Calculations on the Fe-Pt-Pd-Ni compound Fe3Pt2PdNi6 in Pmm2 with SevenNet-l3i5 (machine-learned potential) yield a heat of formation of -0.13 eV/atom.
With r2SCAN+U, we obtain for Ba4NiO6 in R-3c an ε(0) of 19.7.
With SevenNet-l3i5 (machine-learned potential), we obtain for the strontium lanthanum titanium oxide SrLa2TiO6 in R-3 a frequency of the lowest Γ-point optical mode (negative values denote imaginary frequencies) of 85.93 cm^-1.
Calculations on the Co-Ni-Pt compound CoNi3Pt2 in P4/mmm (double counting: fixed, kelvin: 600) with PBEsol+DMFT at 600 K with a fixed double counting yield a magnetic-ion contribution to the states at the poorer edge of the DMFT gap (0 if there is no gap or a wide band sets it) of 0.00 %.
With r2SCAN with HSE06 band edges, we obtain for N on S's site in Cu2SiS3 in Cmc21 (site 4a at 0 0.34 0.84) a (0/-) defect level above the top of the valence band of 0.12 eV and a (0/-) defect level below the bottom of the conduction band of 2.27 eV.
With HSE06 + SOC, we obtain for electrons in RuAl2 in Fddd a maximum power factor per unit relaxation time (PF/τ) at 300 K of 15 ×10¹⁰ W/(m K² s), a maximum power factor per unit relaxation time (PF/τ) at 600 K of 55 ×10¹⁰ W/(m K² s) and a maximum power factor per unit relaxation time (PF/τ) at 900 K of 98 ×10¹⁰ W/(m K² s).
Calculations on cubic BeS(111)B with an orthorhombic SrGa2Te4(010) overlayer with r2SCAN+rVV10 with HSE06 band edges yield a VBO (SrGa2Te4 relative to BeS) of 1.13 eV and a CBO (SrGa2Te4 relative to BeS) of -2.10 eV.
With r2SCAN+rVV10, we obtain for Ba39TcBi16O16 in Fmm2 a maximum on-site magnetic moment of 2.48 Bohr magnetons, a Js of 0.00 T and an energy of the lowest non-ferromagnetic order relative to the ferromagnetic state of -8 meV per magnetic atom.
Calculations on the Mn-Rh-Zn compound MnRh4Zn3 in Pmmm with r2SCAN + SOC yield a magnetic anisotropy constant K of 0.29 MJ/m³, an anisotropy field of 1.7 T, a hardness parameter κ of 1.42, a theoretical (BH)_max of 36 kJ/m³ and a spin magnetization of 0.43 T.
Calculations on holes in As2S5 in Fdd2 with HSE06 + SOC yield a thermoelectric power at 900 K and a carrier density of 1e+18 cm⁻³ of 752 uV/K, a thermoelectric power at 900 K and a carrier density of 1e+19 cm⁻³ of 554 uV/K, a thermoelectric power at 900 K and a carrier density of 1e+20 cm⁻³ of 356 uV/K and a thermoelectric power at 900 K and a carrier density of 1e+21 cm⁻³ of 162 uV/K.
Calculations on N on O's site next to Sr on Hf's site in monoclinic HfO2 in P21/c with HSE06 hybrid DFT (remark: N_O–Sr_Hf(0) has rearranged away from the named sites; the host may rearrange around N_O–Sr_Hf(0); the host may rearrange around Sr_Hf(0)) yield an E_bind (neutral pair from neutral constituents, positive = bound) of 2.73 eV.
Calculations on the chromium carbide CrC2 in P6422 with PET-OMat-S (machine-learned potential) yield a heat of formation of 1.11 eV/atom.
Calculations on Ag(111) on MgF2(110) (rutile structure) with r2SCAN+rVV10 yield an interfacial distance of 2.32 Å.
With HSE06 hybrid DFT, we obtain for MgBeS2 in Cm a calculated minimum vertical gap between the valence and conduction bands of 4.49 eV and a calculated SOC-corrected band gap of 4.29 eV.
Calculations on the Sc-Au-Sn compound Sc6Au5Sn in Immm with r2SCAN meta-GGA yield an absorption cross section per unit volume of a small sphere in water from 400 to 700 nm of 19 μm²/μm³ and an absorption cross section per unit volume of a small sphere in water from 700 to 1350 nm of 10 μm²/μm³.
Calculations on the cadmium vanadium chloride Cd3VCl8 in R-3m with r2SCAN+U+rVV10 yield an in-plane electron effective mass m*ab of 0.40 m_e and a me* along c of 0.48 m_e.
With HSE06 + SOC, we obtain for valence-band holes in B3 AlSb a thermoelectric power at 600 K and a carrier density of 1e+18 cm⁻³ of 530 uV/K, a thermoelectric power at 600 K and a carrier density of 1e+19 cm⁻³ of 334 uV/K, a thermoelectric power at 600 K and a carrier density of 1e+20 cm⁻³ of 158 uV/K and a thermoelectric power at 600 K and a carrier density of 1e+21 cm⁻³ of 59 uV/K.
With r2SCAN+rVV10, we obtain for La4N2S3 in C2/m an energy spacing of the two uppermost valence bands of 0.53 eV.
With r2SCAN meta-GGA, we obtain for Cu12Ge3Si in P4/mmm a calculated VBM–CBM gap of 0.00 eV.
Calculations on the scandium cobalt boride ScCo2B6 in Immm with r2SCAN meta-GGA yield a real permittivity ε′ at 633 nm of 4.2 and an imaginary permittivity ε″ at 633 nm of 21.
With r2SCAN shifted to the HSE06 gap, we obtain for AlKAs2O7 in P-1 a refractive index n at 51° from [010] (λ = 589 nm) of 1.67, a refractive index at 589 nm for light polarized at 41° to a of 1.68 and a refractive index n at 49° from [010] (λ = 589 nm) of 1.71.
Calculations on C12H20O4 in P21 with r2SCAN+rVV10 yield a Pugh's ratio B/G of 1.64, a longitudinal wave velocity of 3.95 km/s, a transverse sound velocity of 2.29 km/s, a mean sound speed of 2.54 km/s, a θD of 388 K and a κL,min of 1.2 W m⁻¹ K⁻¹.
With r2SCAN meta-GGA, we obtain for NaNbSeS in P63mc an rms thermal displacement of S atoms parallel to c at 298 K of 0.072 Å and an rms displacement of S perpendicular to c at 298 K of 0.077 Å.
With r2SCAN + SOC, we obtain for the strontium gold scandium telluride SrAuScTe3 in P21/m (remark: The undoped crystal's own electrons and holes change the coefficient by 10 μV/K or more up to 10¹⁹ per cm³ at 600 K and up to 10¹⁹ at 900 K, and the second set's often at heavier doping and lower temperature too. Those values hang on the gap, and on giving electrons and holes the same relaxation time. r2SCAN usually makes a gap too narrow. HSE06 gives these bands a gap of 0.57 eV) a relaxation-time-normalized electrical conductivity of the undoped crystal along its most conductive axis at 300 K of 0.027 ×10¹⁸ per Ω m s, a relaxation-time-normalized electrical conductivity of the undoped crystal along its most conductive axis at 600 K of 0.62 ×10¹⁸ per Ω m s, a relaxation-time-normalized electrical conductivity of the undoped crystal along its most conductive axis at 900 K of 2.2 ×10¹⁸ per Ω m s, a σ2/τ (undoped, 300 K) of 0.013 ×10¹⁸ per Ω m s, a σ2/τ (undoped, 600 K) of 0.33 ×10¹⁸ per Ω m s and a σ2/τ (undoped, 900 K) of 1.2 ×10¹⁸ per Ω m s.
With r2SCAN+rVV10, we obtain for a random solid solution of SnSSe (25% Se) in Pnma a mixing enthalpy ΔH_mix of 3.3 meV per atom, a solid-solution interaction parameter W of 0.036 eV per shared site, a density of 5.33 g cm⁻³ and a relative volume deviation from Vegard's law of 0.4 %.
With HSE06 hybrid DFT, we obtain for infinite-layer NiLaO2 a volume of 13.2 Å^3/atom.
With r2SCAN+rVV10, we obtain for RbH3S2 in P-1 an E_hull of 12 meV per atom, an energy of cohesion of 2.87 eV/atom and a density of 2.25 g cm⁻³.
Calculations on the nickel palladium selenide Ni5PdSe8 in F-43m with r2SCAN meta-GGA yield a minimum Ni–Se interatomic distance of 2.33 Å and a minimum Pd–Se interatomic distance of 2.41 Å.
Calculations on GaInAg2Se2Te2 in C2 with HSE06 hybrid DFT yield a calculated Eg^dir of 1.138 eV.
Calculations on the platinum bismuth antimonide Pt2Bi3Sb in P21 with r2SCAN, intrinsic part, bands filled at 300 K yield a r2SCAN spin Hall conductivity with spin polarization parallel to the spin current of 216 ħ/e S/cm and an intrinsic spin Hall conductivity calculated with r²SCAN of 359 ħ/e S/cm.
With r2SCAN meta-GGA, we obtain for Zr2Sc2SbAs in I4mm a real permittivity ε′ at 633 nm of 0.99 and an imaginary permittivity ε″ at 633 nm of 16.
With r2SCAN+rVV10, we obtain for a Ni(001)/SrMoO4(001) (scheelite type) stack an interfacial distance of 1.58 Å.